When SnGeOF2 (C2/m, #12) (temperature: 300 K) is calculated with r2SCAN+rVV10, the phononic part of the thermal conductivity is 1.4 W m⁻¹ K⁻¹, the phonon thermal conductivity of the isotopically pure crystal is 1.4 W m⁻¹ K⁻¹, the phonon thermal conductivity for a grain size of 100 nm is 1.1 W m⁻¹ K⁻¹, the lattice component of thermal diffusivity is 0.65 mm²/s, the CV per unit volume is 2.12 MJ/(m³ K) and the heat-capacity-weighted anharmonic linewidth (% of frequency) is 5.8.

When Sr2SiSe4 (Ama2, #40) (temperature: 300 K) is calculated with r2SCAN+rVV10, the phononic part of the thermal conductivity is 0.67 W m⁻¹ K⁻¹, the phonon thermal conductivity of the isotopically pure crystal is 0.70 W m⁻¹ K⁻¹, the phonon thermal conductivity for a grain size of 100 nm is 0.59 W m⁻¹ K⁻¹, the lattice component of thermal diffusivity is 0.49 mm²/s, the CV per unit volume is 1.37 MJ/(m³ K) and the heat-capacity-weighted anharmonic linewidth (% of frequency) is 3.5.

We ran r2SCAN meta-GGA on Sc6TeO12 (R-3, #148) (temperature: 300 K) and found that its phononic part of the thermal conductivity is 7.6 W m⁻¹ K⁻¹, its phonon thermal conductivity of the isotopically pure crystal is 7.6 W m⁻¹ K⁻¹, its phonon thermal conductivity for a grain size of 100 nm is 4.9 W m⁻¹ K⁻¹, its lattice component of thermal diffusivity is 2.8 mm²/s, its CV per unit volume is 2.71 MJ/(m³ K) and its heat-capacity-weighted anharmonic linewidth (% of frequency) is 1.8.

When PdCrTiO6 (P42nm, #102) (temperature: 300 K) is calculated with r2SCAN meta-GGA, the phonon thermal conductivity along the a axis is 6.1 W m⁻¹ K⁻¹, the κL,b is 6.1 W m⁻¹ K⁻¹ and the lattice thermal conductivity along the c axis is 4.0 W m⁻¹ K⁻¹.